formula	symmetry	case	method	remark	result
Sr3PaO6	R-3	-	r²SCAN	-	E above hull 59 meV per atom; E_coh per atom 6.09 eV/atom; total DOS at the Fermi energy 0.44 per eV per atom; Sommerfeld parameter γ from the bare DOS at EF 10.3 mJ/(mol K²); density 5.46 g/cm3; SOC-corrected formation energy -3.241 eV/atom
Pd2PtAg	R3m	-	r²SCAN	-	E above hull 38 meV per atom; E_coh per atom 4.21 eV/atom; total DOS at the Fermi energy 0.98 per eV per atom; Sommerfeld parameter γ from the bare DOS at EF 9.28 mJ/(mol K²); density 13.8 g/cm3; SOC-corrected formation energy -0.030 eV/atom
MgMn2O4	I41/a	-	r2SCAN+U	-	heat capacity Cv at 50 K 9.8 J/(mol K); heat capacity Cv at 100 K 40.6 J/(mol K); heat capacity Cv at 200 K 98.7 J/(mol K); heat capacity Cv at 298 K 130.2 J/(mol K); heat capacity Cv at 600 K 161.0 J/(mol K); heat capacity Cv at 1000 K 169.4 J/(mol K)
HfTa(PO4)3	R3c	-	r²SCAN	-	heat capacity Cv at 50 K 49 J/(mol K); heat capacity Cv at 100 K 117 J/(mol K); heat capacity Cv at 200 K 212 J/(mol K); heat capacity Cv at 298 K 274 J/(mol K); heat capacity Cv at 600 K 364 J/(mol K); heat capacity Cv at 1000 K 398 J/(mol K)
TiV3C4	Pm-3m	-	PET-OMAD-S (machine-learned potential)	-	mean coefficient of linear thermal expansion at T = 300 K 7.183 ppm/°C; mode-averaged Grüneisen parameter at T = 300 K 1.844; constant-pressure heat capacity (Cp) at 300 K 141.44 J/(mol K); S_298.15 117.44 J/(mol K)
trirutile Cr2WO6	-	-	harmonic phonons (r2SCAN+U+rVV10, with PBEsol+U's Born charges)	-	first phononic bandgap edge ratio f_upper/f_lower from r2SCAN+U (1 when there is no gap) 1.07; zero-point vibrational energy (ZPVE) calculated with r2SCAN+U 78.0 meV per atom; vibrational entropy at 298 K (r2SCAN+U) 135.9 J/(mol K); phonon heat capacity at 298 K in the harmonic approximation (r2SCAN+U) 159.3 J/(mol K)
FeAlGe	P4/nmm	+2.25% shear strain between [110] and [001]	PBEsol+DMFT	-	Sommerfeld coefficient γ 5.010 mJ/(mol K²)
amorphous Si44H33N23 at 2.417 g/cm³	-	-	r2SCAN+rVV10	a learned potential made the glass	vibrational entropy at 300 K 1.34 k_B per atom; zero point energy EZP 137 meV per atom
ordered K1.5Na0.5RhO3	C2/m	-	r²SCAN	-	E above hull 3 meV per atom; E_coh per atom 3.95 eV/atom; total DOS at the Fermi energy 0.06 per eV per atom; Sommerfeld parameter γ from the bare DOS at EF 0.78 mJ/(mol K²); density 4.70 g/cm3
Fe2YO	Imma	-1.5% uniaxial strain along [010], other dimensions held	PBEsol+DMFT	doubtful: the result may have an error that comes from the set-up or the analysis	Sommerfeld coefficient γ 24.044 mJ/(mol K²)
Cu2MgSiS4	Pmn21	-	r2SCAN+rVV10, quasi-harmonic to first order, at constant pressure, with the electrons' part, if any	-	Cp(300 K) from r2SCAN 174.4 J/(mol K)
amorphous silicon-tellurium (49 at.% Si and 51 at.% Te)	-	-	r2SCAN+rVV10	a learned potential made the glass	vibrational entropy at 300 K 4.31 k_B per atom; zero point energy EZP 37.8 meV per atom